First-principles data

Mg5Zn3 intermetallic (space group P6_3/mcm); DFT-r2SCAN; electric field gradient V_zz at Zn 2.06 ×10²¹ V/m²; EFG asymmetry parameter η at the Zn site 0.09; magnitude of e²qQ/h at the Zn site 6.08 MHz; highest pure quadrupole resonance frequency of zinc 1.82 MHz